{"formula": "Cs₂La₂ZnCdS₆", "sg": "Amm2, no. 38", "xc": "PET-OMat-S+D3(BJ) (machine-learned potential)", "shear modulus (VRH average) [GPa]": 14.64, "VRH-averaged elastic modulus E [GPa]": 36.80, "νH": 0.257, "longitudinal wave velocity of the polycrystalline aggregate [km s⁻¹]": 3.242, "speed of sound (shear waves, polycrystal) [km s⁻¹]": 1.854, "elastic Debye temperature θD [K]": 198.1}
{"formula": "Sc₃In₂GaN₆", "sg": "P3m1, no. 156", "xc": "PET-MAD-S 1.6 (machine-learned potential)", "shear modulus (VRH average) [GPa]": 50.93, "VRH-averaged elastic modulus E [GPa]": 136.2, "elastic stiffness constant C11 [GPa]": 226.3, "elastic stiffness constant C12 [GPa]": 113.7, "elastic stiffness constant C13 [GPa]": 108.9, "elastic stiffness constant C33 [GPa]": 158.8}